Hf3BN2 (space group Immm) was studied in DFT (r2SCAN), where its volume of the unit cell equals 148.1 Å³ and its number of atoms in the cell equals 12.
Within DFT (r2SCAN), Pb2CdSSe2 (space group C2) is found to have a volume of the unit cell (Z = 2) of 316.1 Å³.
Al2AsSb (space group Cm) was studied in PET-OMat-S (machine-learned potential), where its volume of the unit cell equals 169.3 Å³ and its number of formula units Z equals 2.
LiGeNbO5 (space group P21/c) was studied in r²SCAN+rVV10, where its volume of the unit cell (32 atoms) equals 401.0 Å³ and its volume per atom equals 12.53 Å³.
Within r²SCAN+rVV10, the silver tin telluride Ag3SnTe3 (space group P21/c) is found to have a volume of the unit cell of 846.4 Å³, a number of atoms in the cell of 28 and a volume per atom of 30.23 Å³.
omeiite (OsAs2) (space group Pnnm) was studied in PET-OMAD-S (machine-learned potential), where its volume of the unit cell equals 101.3 Å³ and its number of formula units Z equals 2.
Within DFT (PBEsol), gold (Au) is found to have a volume of the unit cell (4 atoms) of 68.08 Å³.
In2SbBi (space group I-42d) was studied in DFT (PBEsol), where its volume of the unit cell equals 579.7 Å³ and its number of atoms in the cell equals 16.
Within vdW-DF, LaPd2As2 (space group I4/mmm) is found to have a volume of the unit cell (10 atoms) of 213.8 Å³.
the francium calcium bromide FrCaBr3 (space group Pm-3m) was studied in r²SCAN+rVV10, where its volume of the unit cell equals 182.7 Å³ and its number of formula units Z equals 1.
the gold copper germanide Au4Cu4Ge (space group I4/mmm) was studied in r²SCAN+SOC, where its volume of the unit cell equals 267.7 Å³ and its number of formula units Z equals 2.
Within r²SCAN+rVV10, intermetallic Pt6HgIn5 (space group P-6m2) is found to have a volume of the unit cell of 243.6 Å³ and a number of formula units Z of 1.